Computed values

compound; symmetry; functional; remark; result
YB4; P4/mbm; r2SCAN; -; cell volume (Z = 4) 202.7 Å³
CuBe2GaS4; I-42m; PBE0; -; "cell volume 263.7 Å³; number of atoms in the cell 16; volume per atom 16.48 Å³"
CrFeAs; P4/nmm; AM05; doubtful; "cell volume 74.02 Å³; number of atoms in the cell 6"
Li2Mg2SbP; P4mm; SCAN; -; "cell volume 128.2 Å³; number of formula units Z 1"
CsAlH4; I-4m2; PBE; -; "cell volume 246.4 Å³; number of atoms in the cell 12"
Cr3Si-type V3Pt; -; r2SCAN; -; "cell volume (8 atoms) 110.2 Å³; volume per atom 13.78 Å³"
ordered Sr0.5Ca0.5O; I4_1/amd; rigid-ion Morse (force field); -; "cell volume 244.7 Å³; number of atoms in the cell 16"
AlB3Sb3As; Pm; SevenNet-l3i5 (machine-learned potential); -; cell volume (8 atoms) 155.4 Å³